Computed values

At the SCAN level, Cu3N (Pm-3m) (remark: the highest polar mode's) shows a frequency of the q = 0 transverse optical mode of 678 1/cm.